Simulation summary

With diffusion Monte Carlo on cohesion (with LDA's fixed nodes), we obtain for hexagonal Ba3SbBO3 (space group P6_3/mmc, no. 194) a cohesive energy by diffusion Monte Carlo of 5.32 eV per atom.

Calculations on Mg2B2O5 (space group P21/c) with diffusion Monte Carlo on cohesion (with LDA's fixed nodes) yield a cohesive energy by diffusion Monte Carlo of 6.11 eV per atom.

With diffusion Monte Carlo on cohesion (with LDA's fixed nodes), we obtain for orthorhombic SrS3 (space group Aea2, no. 41) a cohesive energy by diffusion Monte Carlo of 3.79 eV per atom.

With diffusion Monte Carlo on cohesion (with LDA's fixed nodes), we obtain for monoclinic SiO2 (space group Cm, no. 8) a cohesive energy by diffusion Monte Carlo of 6.487 eV per atom. In the lab, SiO2 (quartz, P3121) shows a cohesive energy of 434 kcal/mol, or 6.27 eV per atom.